Computed values

According to r²SCAN, a (123̄1)-oriented Ge₄O₉Sn surface (P321, trigonal) (remark: perhaps lowered by a distortion) has a specific surface energy of 0.7 J/m^2.
At the r²SCAN0 level, barium hexaboride (Pm3̄m, cubic) shows a unit cell dimension a of 4.257 Å. As measured, it has a = 4.289 Å (cubic).
At the r²SCAN + SOC level, Si2C2H3Cl5 (P-1) shows a magnitude of the valence-band spin splitting of 0.00 meV, a valence-band spin-splitting coefficient α of 0.00 eV Å, a conduction-electron spin splitting of 0.00 meV and a spin-splitting coefficient α for conduction electrons of 0.00 eV Å.
At the r²SCAN level, Au₂PdZn₆ (C2/m, monoclinic) shows a real permittivity ε′ at 633 nm of -14 and a dielectric loss factor ε″ at 633 nm wavelength of 24.
According to HSE06, Pd₂PtSc₄Zn (R3̄m, rhombohedral) has a theoretical band gap of 0.0 eV.
At the r²SCAN level, CCoZr (P6̄2m, hexagonal) shows a Zr-4d N(EF) per eV per Zr atom of 0.26, a Co-3d N(EF) per eV per Co atom of 0.33 and a C-2p N(EF) per eV per C atom of 0.10.
According to r²SCAN, LaNi₂Rh (R3̄m, rhombohedral) has a shortest Ni–Ni bond length of 2.53 Å, a closest Ni–Rh contact distance of 2.53 Å, a closest La–Rh contact distance of 2.92 Å and a closest La–Ni contact distance of 2.94 Å.
According to r²SCAN+rVV10, the Sb₂Te(0001)/SrZn₂As₂(0001) interface has a minimum distance across the interface d_min of 2.75 Å and a dipole potential step across the interface of -0.565 eV.
According to r²SCAN, Ir₅MoV₄ (P4/mmm, tetragonal) has a real permittivity ε′ at 633 nm of 9.5 and a dielectric loss factor ε″ at 633 nm wavelength of 37.
At the r²SCAN level, Hf₄InSc (Cmmm, orthorhombic) shows a n(In 5p) per atom summed over filled states of 2.8 and a centroid of the occupied In 5p PDOS (EF = 0) of -2.05 eV.
At the PBEsol level, Bi₂MgO₆ (P3̄1m, trigonal) (remark: without LO-TO splitting) shows a highest-frequency Γ mode without LO–TO splitting of 552 cm-1.
At the PBEsol level, a (010)-oriented AgSSrTe₂Y surface (Cmcm, orthorhombic) (14.3 Å thick layer) shows a theoretical min. direct gap of 0.890 eV.
At the r²SCAN level, NO₅Sr₂Ta₂ (P4/mmm, tetragonal) shows a volume per atom of 13 A^3/atom.
According to r²SCAN, RbNaTa2O6 (P4/mmm) has a me* (∥ ab) of 0.46 m0 and an electron effective mass along [001] of 0.48 m0.
According to PBEsol, Mg₂O₈Sb₂Sr (R3̄, rhombohedral) has a directionally averaged hole effective mass (harmonic mean) of 2.498 m0.
According to r²SCAN, Ba4MgSb3O12 (Im-3m) has a n(Ba 5p) per atom summed over filled states of 5.9, a centroid of the occupied Ba 5p PDOS (EF = 0) of -13.44 eV, a n(Sb 5s) per atom summed over filled states of 0.9, a centroid of the occupied Sb 5s PDOS (EF = 0) of -9.91 eV, a n(Sb 5p) per atom summed over filled states of 1.1 and a centroid of the occupied Sb 5p PDOS (EF = 0) of -7.47 eV.
According to r²SCAN, ordered In₀.₅Ga₀.₅P₀.₂₅Sb₀.₇₅ (P3m1, trigonal) (-2.4% (0001) biaxial strain) has a theoretical band gap of 0.0 eV.
At the HSE06 level, Ge on Al's site next to Zr on Al's site in α-Al2O3 (R-3c) (remark: some electrons of Ge_Al–Zr_Al(-4) may be the host's own; Ge_Al–Zr_Al(-4) may not be converged; the host may rearrange around Ge_Al–Zr_Al(-4); some electrons of Ge_Al(-3) may be the host's own) shows an E_bind for Ge_Al′′′ + Zr_Al′ → (Ge_Al-Zr_Al)′′′′ (energy cost of separating the pair) of 0.99 eV.
According to HSE06, C20H14F4N4O2 (P-1) has a theoretical direct gap Eg^dir of 4.72 eV and a theoretical Eg^SOC of 4.57 eV.
According to GFN1-xTB (tight binding), B1 indium nitride ([111] axis strained uniaxially by -0.5%) has a strain energy of 0.121 meV/atom and an axial stress under uniaxial loading (tensile positive) of -0.663 GPa.
At the r²SCAN level, Pt₃RhSc₄ (P4/mmm, tetragonal) shows a reflectance dip wavelength of 420 nm and a reflectance at the local minimum of the reflection spectrum of 22 %.
At the PET-OMat-S (machine-learned potential) level, Co₂LaSiSn (I4mm, tetragonal) shows a minimum optical phonon frequency ω_min at the Γ point (imaginary modes negative) of 123.2 cm-1.
At the r²SCAN level, AuCuIn₆La₆Pt₄ (P6̄2m, hexagonal) shows a calculated density of 9.815 g/cm³, a ⟨dNN⟩ of 2.941 Å, a unit cell dimension a of 7.747 Å, a length of lattice vector c of 8.343 Å, a mean bond length at the Cu site for 6-fold coordination of 2.772 Å and a mean bond length at the Au site for 6-fold coordination of 2.865 Å.
At the r²SCAN level, Ge₂O₆Sb (P4₂/mnm, tetragonal) shows a smallest eigenvalue of the plasma frequency tensor of 2.12 eV, a ratio of the second-largest to the largest principal plasma energy of 1, a total solar absorptance of a smooth, flat surface of 74 %, a visible light transmittance of a film 10 nm thick of 81 %, a localized surface plasmon resonance quality factor −ε1/ε2 at 633 nm of 0.00 and a 633 nm reflectivity of 16 %.